First-principles data

Calculations on ScCu8Ga3 (P3m1, no. 156) with r2SCAN yield a formation energy relative to the convex hull of 104 meV/atom, an E_coh per atom of 3.75 eV per atom, a D(E_F) of 0.23 per eV per atom, an unenhanced Sommerfeld coefficient γ of 6.5 mJ/(mol K²) and a ρ of 7.90 g/cm^3.